Simulation summary

PbUO2(SeO3)2 (Pmc21), H_i by hybrid DFT (HSE06) => E(+/0) - E_VBM 1.76 eV, E_CBM - E(+/0) 1.79 eV
AgCd2AlTe4 (I-42m), Si_Al by hybrid DFT (HSE06) => E(+/0) - E_VBM 1.60 eV, E_CBM - E(+/0) 0.22 eV, E(0/-) - E_VBM 1.63 eV, E_CBM - E(0/-) 0.19 eV
Mg3P2 (Ia-3), Mg vacancy by hybrid DFT (HSE06) (remark: further charges may be stable) => E(4+/2+) - E_VBM 0.53 eV, E_CBM - E(4+/2+) 1.71 eV, E(2+/-) - E_VBM 0.61 eV, E_CBM - E(2+/-) 1.63 eV, E(-/2-) - E_VBM 0.82 eV, E_CBM - E(-/2-) 1.42 eV
Cu2HfTe3 (C2/m), Mg_Cu, Wyckoff position 4i (0.05, 0, 0.15) by r²SCAN with HSE06 band edges => E(+/0) - E_VBM 0.49 eV, E_CBM - E(+/0) 0.06 eV
MgHgZn2S4 (I-42m), Li_Mg by DD-RSH-CAM => E(+/-) - E_VBM 1.03 eV, E_CBM - E(+/-) 2.26 eV
Sn2O(SO4) (P-421c), Cu_i by hybrid DFT (HSE06) => E(2+/+) - E_VBM 1.08 eV, E_CBM - E(2+/+) 3.52 eV, E(+/-) - E_VBM 3.07 eV, E_CBM - E(+/-) 1.52 eV
Ba2TmNbO6 (Fm-3m), V_Tm by hybrid DFT (HSE06) (remark: 4f levels left out) => E(3+/2+) - E_VBM 1.27 eV, E_CBM - E(3+/2+) 3.23 eV
SiSe2 (I-42d), As on Se's site by r²SCAN+rVV10 with HSE06 band edges => E(+/0) - E_VBM 0.30 eV, E_CBM - E(+/0) 2.98 eV, E(0/-) - E_VBM 1.54 eV, E_CBM - E(0/-) 1.74 eV